Computed values

r2SCAN+U predicts that CaF6Ni2 (P-31m) has a Weiss temperature θW of 11 K.

r2SCAN predicts that GdO3Y (Pnma) has a V/N of 14.4 Å³/atom.

r2SCAN+rVV10 gives C10H6Br2Cl2CuI2N2 (C2/c) a mean net atomic charge of Cu from Bader analysis of 1.03 e, a mean net atomic charge of C from Bader analysis of 0.17 e, a mean net atomic charge of N from Bader analysis of -1.31 e, a mean net atomic charge of H from Bader analysis of 0.13 e, a mean net atomic charge of I from Bader analysis of 0.20 e and a mean net atomic charge of Br from Bader analysis of -0.01 e.

r2SCAN gives CoIrGe (Pnma) a number of 3d electrons per cobalt atom in filled states of 7.8, a centre of gravity of the occupied Co 3d states with respect to the Fermi energy of -2.13 eV, a number of 5d electrons per iridium atom in filled states of 8.1, a centre of gravity of the occupied Ir 5d states with respect to the Fermi energy of -3.34 eV, a number of 4s electrons per germanium atom in filled states of 1.4 and a centre of gravity of the occupied Ge 4s states with respect to the Fermi energy of -10.23 eV.

r2SCAN gives Ag2Hf (I4/mmm) a principal component of the electric field gradient at the hafnium site of 9.81 ×10²¹ V/m², an EFG asymmetry parameter η at the Hf site of 0.00, an unsigned quadrupole coupling constant (QCC) of Hf of 800 MHz, a highest pure quadrupole resonance frequency of hafnium of 171 MHz and a principal component of the electric field gradient at the silver site of -0.04 ×10²¹ V/m².

r2SCAN + SOC predicts that Co2NiRh (I4/mmm) has a cobalt orbital moment m_orb for S ∥ c of 0.081 μB, an orbital magnetic moment of cobalt with spins along the a axis of 0.082 μB and an orbital magnetic moment of nickel with spins along the a axis of 0.047 μB.

r2SCAN+rVV10 gives Ba9N2Sb3 (P-3m1) an electron count per formula unit in the interstitial region of 0.26.

LAK predicts that CNbTi (R3m) has a mean density of states in a window of roughly ±0.2 eV centred on EF of 0.661 states/eV per atom and a mean Fermi speed of 3.669 10⁵ m/s.

r2SCAN predicts that Sr3PdAl3Si2 (P-62m) has an absorption cross section per unit volume of a small sphere in water from 400 to 700 nm of 16 μm²/μm³ and an absorption cross section per unit volume of a small sphere in water from 700 to 1350 nm of 5.0 μm²/μm³.

r2SCAN predicts that the (100) surface of Co7CuFe8 (Pm-3m) has a surface formation energy of 2.71 J/m².

r2SCAN+SOC predicts that CuPd3 (P63/mmc) has a V/N of 14.2 Å³/atom.

r2SCAN predicts that Sc6As3TeS2 (C2/m) has an ε2 at 0.5 eV excluding the intraband (Drude) term of 21, an ε2 at 0.75 eV excluding the intraband (Drude) term of 5.2, an ε2 at 1 eV excluding the intraband (Drude) term of 3.1, an ε2 at 1.25 eV excluding the intraband (Drude) term of 2.5, an ε2 at 1.5 eV excluding the intraband (Drude) term of 3.7 and an ε2 at 2 eV excluding the intraband (Drude) term of 5.9.

r2SCAN predicts that Ba2H3NO6 (P-62m) (remark: without LO-TO splitting) has a highest optical phonon frequency at Γ of 3776 cm^-1.

r2SCAN predicts that C2H4N5NaO6 (C2/c) has an electronic band gap at the r2SCAN level without SOC of 3.25 eV.

r2SCAN gives Hf3Ni2PtZn3 (P-62m) an absorption cross section per unit volume of a small sphere in water from 400 to 700 nm of 13 μm²/μm³ and an absorption cross section per unit volume of a small sphere in water from 700 to 1350 nm of 7.5 μm²/μm³.

r2SCAN gives CaLa2RhSr (P4/mmm) a bulk modulus B of 34 GPa.

r2SCAN gives Ag5Al2 (C2/m) a shear modulus μ of 27.8 GPa, a Young's modulus E of 76.9 GPa, a Poisson's ratio σ of 0.38, a ρ of 8.48 g/cm3, an incompressibility K of 108 GPa and an AU of 4.5.

r2SCAN gives Y3Co2Ga9 (Immm) an average QTAIM atomic volume of Y of 15.4 Å^3, an average QTAIM atomic volume of Co of 14.8 Å^3 and an average QTAIM atomic volume of Ga of 18.2 Å^3.

r2SCAN+rVV10 gives Ba2SnTe3 (C2/c) a mh* along b of 0.88 mₑ, a m* of holes at 7° from the c-axis of 2.6 mₑ and a hole effective mass mh* at 7° from the (100) normal of 4.9 mₑ.

r2SCAN predicts that the (210) surface of AlPt2 (Pnma) (PtAl-terminated, with Pt beneath) has a direction-averaged surface stress (tensile positive) of 3.7 N/m.

r2SCAN+rVV10 gives AsAuCaSr (F-43m) a closest Ca–Au contact distance of 3.20 Å and a closest Sr–As contact distance of 3.20 Å.

r2SCAN+U+rVV10 predicts that O1-nickel dioxide (P-3m1) (T = 600 K) has a median group velocity vg of the heat carriers in the most thermally resistive direction of 1.6 km s⁻¹ and a κ-weighted median phonon lifetime for transport along the least conductive direction of 14 ps.

PBEsol predicts that the (100) surface of Bi4SbY5 (Immm) (thickness t = 6.6 Å) has a mean density of states in a window of roughly ±0.2 eV centred on EF of 0.509 states/eV per atom.

MACE-MPA-0 (machine-learned potential) gives CrN4TiV2 (Imma) (Imma-type order, 62% pairs of dissimilar atoms) a Hill-averaged shear modulus GH of 98.75 GPa, a Young's modulus (Voigt–Reuss–Hill average) of 262.5 GPa, a maximum phonon frequency at Γ (simulation cell) of 519.3 cm^-1, a relative energy vs. P2/m ordering of 4.588 meV atom⁻¹, a νH of 0.329 and a longitudinal sound velocity vl (polycrystalline) of 7.936 km s⁻¹.

r2SCAN predicts that Os4Al13 (C2/m) has a 11 component of the elastic stiffness tensor in Voigt notation of 297 GPa, a 12 component of the elastic stiffness tensor in Voigt notation of 112 GPa, a 13 component of the elastic stiffness tensor in Voigt notation of 67.6 GPa, a 22 component of the elastic stiffness tensor in Voigt notation of 314 GPa, a 23 component of the elastic stiffness tensor in Voigt notation of 89.8 GPa and a 33 component of the elastic stiffness tensor in Voigt notation of 297 GPa.

r2SCAN + SOC gives ordered In0.5Ga0.5O (R-3m) (remark: The undoped crystal's own electrons and holes change the coefficient by 10 μV/K or more up to 10¹⁹ per cm³ at 300 K, up to 10²⁰ at 600 K and up to 10²⁰ at 900 K, and the second set's often at heavier doping and lower temperature too. Those values hang on the overlap, and on giving electrons and holes the same relaxation time. r2SCAN can close a real gap. HSE06 gives these bands a gap of 0.05 eV) a Seebeck coefficient Sa of the undoped material at 300 K of 50 uV/K, a Seebeck coefficient Sa of the undoped material at 600 K of 54 uV/K, a Seebeck coefficient Sa of the undoped material at 900 K of 44 uV/K, an intrinsic Seebeck coefficient along the c axis at 300 K of -184 uV/K, an intrinsic Seebeck coefficient along the c axis at 600 K of -223 uV/K and an intrinsic Seebeck coefficient along the c axis at 900 K of -233 uV/K.

r2SCAN predicts that Cu2Ge2AsP3 (C2) has a phonon free energy at 50 K of 40 meV atom⁻¹, a phonon free energy at 100 K of 36 meV atom⁻¹, a phonon free energy at 200 K of 21 meV atom⁻¹, a phonon free energy at 298 K of -5 meV atom⁻¹, a phonon free energy at 600 K of -125 meV atom⁻¹ and a phonon free energy at 1000 K of -342 meV atom⁻¹.

r2SCAN+rVV10 predicts that Fr2LiCmBr6 (Fm-3m) has a closest Li–Br contact distance of 2.72 Å, a dNN(Cm–Br) of 2.84 Å and a closest Fr–Br contact distance of 3.93 Å.

MACE-MPA-0 (machine-learned potential) gives ordered CuAsSe0.5S0.5 (Pmc21) (1:1 superlattice) a Hill-averaged shear modulus GH of 19.62 GPa, a Young's modulus (Voigt–Reuss–Hill average) of 52.57 GPa, a maximum phonon frequency at Γ (simulation cell) of 291.7 cm^-1, a νH of 0.339, a longitudinal sound velocity vl (polycrystalline) of 3.982 km s⁻¹ and a polycrystalline transverse sound velocity of 1.964 km s⁻¹.

r2SCAN+rVV10 predicts that Ga2Br2Cl (P-1) has an effective electron mass at 7° to the [10−1] direction of 0.37 mₑ, an electron effective mass at 8° from the normal to the ac plane of 1.3 mₑ and an effective electron mass at 12° to the [101] direction of 2.0 mₑ.

r2SCAN+rVV10 predicts that AgI4Sc (P2/m) has a number of 4d electrons per silver atom in filled states of 9.9, a centre of gravity of the occupied Ag 4d states with respect to the top of the valence band of -3.01 eV, a number of 3d electrons per scandium atom in filled states of 1.6, a number of 5p electrons per iodine atom in filled states of 5.4 and a centre of gravity of the occupied I 5p states with respect to the top of the valence band of -2.60 eV.

r2SCAN predicts that MoRh2Zn2 (Cmmm) has an unscreened Drude ħω_p of 5.60 eV, a lowest principal unscreened plasma frequency of 5.14 eV, a lowest plasmon frequency of 11.02 eV, a negative of the ratio of the real to the imaginary part of the permittivity at 633 nm of 0.03, an absorptance averaged over the solar spectrum in the opaque limit of 34 % and a luminous transmittance of a 10 nm thick film of 11 %.